Computed values

Crystal  Symmetry  System  Theory  Remark  Configurational energy (C2/m ordering taken as zero) [meV per atom]
Hf2ZrSnS8  P1  Cm order  HSE06+D3(BJ)  doubtful: it includes the strain energy of another functional's geometry  2.532